Computed values

V3Cu in Pm-3n by BEEF-vdW (remark: another spin order may be lower) → total spin moment 0.90 μB per formula unit